When half-Heusler MgPtSb is calculated with LDA, the conventional cell volume is 240.9 Å³ and the number of atoms in the cell is 12.
We ran r2SCAN+rVV10 on Li₅MgSbTe₂ (P3m1) and found that its unit cell volume (Z = 1) is 209.9 Å³.
When Ag₃BiS₄ (I4̄2m) is calculated with TM, the unit cell volume (16 atoms) is 392.4 Å³ and the volume per atom is 24.53 Å³.
We ran BLYP on CuAl₃ (C2/m) and found that its cell volume is 127.7 Å³ and its number of atoms in the cell is 8.